crystal, functional, electron effective mass [m_e]
half-Heusler HfPtGe, DFT-PBE, 1.01